DFT results

HSE06 run on Hf2Rh3Sc (space group P4/mmm) finished: min. optical phonon freq. at Γ (imag. as negative) = 60.29 cm^-1
r2SCAN run on Ag2Ca3Zn9 (space group Immm) finished: absorption cross section per particle volume (C_abs/V) for a small sphere immersed in water, 400 to 700 nm = 19 μm²/μm³, absorption cross section per particle volume (C_abs/V) for a small sphere immersed in water, 700 to 1350 nm = 3.3 μm²/μm³
r2SCAN run on IrMg6Zn5 (space group P2/m), 193Ir Mössbauer spectroscopy finished: Ir isomer shift relative to Ir metal = -0.04 mm/s
r²SCAN shifted to the HSE06 gap run on AsHgKO4 (space group I-4) finished: ordinary refractive index at 589 nm = 1.77, n (E ∥ c, λ = 589 nm) = 1.72
r2SCAN run on Sr2AlRhO6 (space group P63/mmc) finished: lowest plasma energy ħω_p over all polarisations = 0.64 eV, intermediate-to-maximum principal plasma frequency ratio = 1, fraction of incident solar radiation absorbed by a flat surface = 80 %, luminous transmittance in daylight (200 nm film) = 11 %, plasmonic FOM (−Re ε/Im ε) at 555 nm = 0.00, reflectance at 555 nm = 9 %
r²SCAN+rVV10 run on K3Y2PaTe6 (space group C2/m) finished: calculated band gap with SOC = 0.00 eV
r2SCAN run on In5Ir6Mn (space group Cmmm) finished: Drude plasma frequency = 3.92 eV, root-mean-square Fermi velocity = 7.38 ×10⁵ m/s, ρλ = 26.9 ×10⁻¹⁶ Ω m², ωp,min = 3.54 eV, plasma frequency along the direction where it is highest = 4.29 eV, ρλ along the most favorable axis = 23.1 ×10⁻¹⁶ Ω m²
r2SCAN run on barium platinate (space group P63mc) (remark: signs depend on the cell's orientation) finished: ionic contribution to the Pockels coefficient r33 = 0.75 pm/V, ionic contribution to the Pockels coefficient r13 = 0.64 pm/V, ionic contribution to the Pockels coefficient r51 = 0.41 pm/V
HSE06 run on HgS8Zr4 (space group R-3m) finished: calculated energy band gap = 0.37 eV
r2SCAN run on AuGdNi4 (space group F-43m) finished: density of states at the Fermi level with spin-orbit coupling = 0.82 per eV per atom
r²SCAN+rVV10 run on BaMnSrTe3 (space group Pnma) finished: absolute local spin moment on Mn including SOC = 4.26 Bohr magnetons
PBEsol run on Co5Cu2Ru (space group Immm) finished: magnetic moment = 1.03 μB per atom
r2SCAN run on O4PZr (space group Cm) finished: vibrational free energy at 50 K = 85 meV per atom, vibrational free energy at 100 K = 83 meV per atom, vibrational free energy at 200 K = 76 meV per atom, vibrational free energy at 298 K = 62 meV per atom, vibrational free energy at 600 K = -14 meV per atom, vibrational free energy at 1000 K = -168 meV per atom
r2SCAN run on Ge3Ir4La2P (space group P-4m2) finished: ħω_p (intraband, unscreened) = 3.31 eV, lowest principal unscreened plasma frequency = 1.65 eV, lowest plasmon frequency = 16.53 eV, solar absorptance of an opaque sample = 47 %, VLT (10 nm film) = 33 %, hyperbolic spectral bandwidth Δ(ħω) = 0.00 eV
r2SCAN run on B2BiFO4 (space group P32) (remark: signs depend on the cell's orientation) finished: piezoelectric coefficient e11 = -0.04 C m⁻², piezoelectric coefficient e14 = -0.15 C m⁻², piezoelectric coefficient e15 = 0.45 C m⁻², piezoelectric coefficient e22 = -0.10 C m⁻², piezoelectric coefficient e31 = 0.51 C m⁻², piezoelectric coefficient e33 = 1.33 C m⁻²
r2SCAN run on AuCsO8Se2 (space group C2/m) finished: electron occupation of the 5p subshell per cesium atom = 6.0, band center ε_5p − E_VBM of occupied Cs states = -5.10 eV, electron occupation of the 5d subshell per gold atom = 8.8, band center ε_5d − E_VBM of occupied Au states = -3.33 eV, electron occupation of the 4p subshell per selenium atom = 1.5, band center ε_4p − E_VBM of occupied Se states = -5.39 eV
HSE06 fit to orders, Monte Carlo run on Cr2Se2IBr (space group P3m1), transition: either finished: ordering temperature from exchange parameters fitted to HSE06 energies of magnetic orderings = 296 K
a test of r²SCAN+U's magnetic order (no splitting calculated) run on melanothallite (Cl2Cu2O) (remark: not an altermagnet) finished: average altermagnetic spin splitting (HSE06) = 0.000 eV
r²SCAN+rVV10 run on FePS (space group P21/c), Si atom occupying a P lattice site, 25% Si-doped finished: net spin magnetic moment per cell = 1 Bohr magnetons, largest single-site spin moment (m_max) = 1.115 Bohr magnetons
HSE06 run on Cd2P6O17 (space group P21/c), O vacancy, site 2a at 0 0 0 (remark: further charges may be stable; By its imaginary polar vibration the perfect crystal would distort at 0 K, and these numbers are for the undistorted form) finished: transition level (2+/0) above Ev = 2.82 eV, transition level (2+/0) below Ec = 3.63 eV
r2SCAN run on Cu4SiZn5 (space group C2/m) finished: interband ε2 at 0.5 eV = 96, interband ε2 at 0.75 eV = 76, interband ε2 at 1 eV = 47, interband ε2 at 1.25 eV = 31, interband ε2 at 1.5 eV = 24, interband ε2 at 2 eV = 18
r2SCAN run on FeGa2Mn (space group Pmmm) finished: volume per atom = 13.5 Å^3/atom
HSE06 run on hexagonal lanthanum oxide (space group P-3m1), complex formed by a Si atom occupying a La lattice site and a Sr atom occupying a La lattice site finished: metastable double acceptor level (-/2-) above Ev = 3.71 eV, metastable double acceptor level (-/2-) below Ec = 1.60 eV
r2SCAN run on AuNa2NpO6 (space group C2/m) finished: effective mass of electrons = 3.30 m₀